RPA+ on r2SCAN's orbitals gives interstitial boron (B_i) diffusion in β-Ga2O3 (+3 charge state) (remark: this method missed its lab check) an energy barrier to migration along [0 1 0] of 1.18 eV.
r²SCAN predicts that the tellurium–vacancy pair moving on the silicon sublattice in 4H-SiC (P63mc, hexagonal) (-2 charge state) has an Em in the (0 0 1) plane of 4.37 eV, a highest saddle-point energy for solute jumps of 2.14 eV and a migration barrier ΔEm in all three dimensions (upper limit) of 4.99 eV.
HSE06 on a learned potential's paths predicts that scandium vacancy (V_Sc) diffusion in Sc2Te3 (Fddd, orthorhombic) (ion charge: 3, path: the easiest) has a diffusion energy barrier of 1.25 eV.
HSE gives interstitial vanadium diffusion in diamond-cubic Ge (Fd-3m, cubic) (+2 charge state, unpaired electrons: 3) a 3D migration barrier of 1.07 eV.
r²SCAN gives S migration by the interstitial mechanism in Y2O3 (Ia-3) (bixbyite, charge +2) a 3D migration barrier of 1.25 eV.
r²SCAN predicts that the cobalt–vacancy pair moving on the nickel sublattice in orthorhombic NiSi (Pnma, orthorhombic) has a migration energy (Em) parallel to [0 1 0] of 2.72 eV, a highest saddle-point energy for solute jumps of 2.72 eV and a migration barrier ΔEm in all three dimensions (upper limit) of 2.97 eV.
r²SCAN predicts that interstitial phosphorus (P_i) diffusion in tetragonal SrTiO3 (I4/mcm, tetragonal) (+5 charge state) has a 3D migration barrier of 2.43 eV.
r²SCAN predicts that Ru migration by the interstitial mechanism in AlN (P63mc) (wurtzite, charge +1, unpaired electrons: 1) (remark: r2SCAN's barrier changed by +0.38 eV from the smaller supercell to the larger, so it may not be converged in the cell's size; The lowest form's or the saddle's largest moves, in the smaller cell and then in HSE06, add up to over 0.8 Å, so HSE06's value is less sure) has an Em in the (0 0 1) plane of 1.58 eV and a migration barrier ΔEm in all three dimensions (upper limit) of 2.47 eV.
RPA+ on HSE06's orbitals gives interstitial silicon (Si_i) diffusion in zinc-blende ZnSe (neutral) (remark: this method missed its lab check) a 3D migration barrier of 0.66 eV.
HSE06 on a learned potential's paths gives Mg migration by the interstitial mechanism in karrooite (MgTi2O5) (Cmcm) (charge: 2, path: the easiest) a diffusion energy barrier of 0.94 eV.